With HSE12s+SOC, we obtain for Zn2GaMg [Pmma] (-1% uniaxial strain along [001]) a density of states within about 0.2 eV of the Fermi level of 0.271 states/eV per atom.